DFT results

[r2SCAN+rVV10] SrNa2Br4 in Imma: conventional cell volume (28 atoms) = 933.2 Å³
[PET-OMat-S (machine-learned potential)] Y3Sc2GaN6 in P3m1: conventional cell volume (Z = 1) = 153.7 Å³
[PBEsol] CdSe (cadmium selenide) in Fm-3m: unit-cell volume (8 atoms) = 178.2 Å³, volume per atom = 22.28 Å³
[PBE] PtSr2TeO6 in C2/m: unit-cell volume (20 atoms) = 340.0 Å³
[r2SCANh] ZrLa2CaO6 in P21/c: cell volume (20 atoms) = 290.6 Å³
[PBEsol] WVN2 in Imm2: cell volume = 73.86 Å³, number of formula units Z = 2, volume per atom = 9.233 Å³
[HSE06] Al3NiPt2 in R3m: unit cell volume (hexagonal axes, Z = 3) = 295.7 Å³
[r2SCAN] CuUBa2O6 in I4/m: unit-cell volume (20 atoms) = 297.3 Å³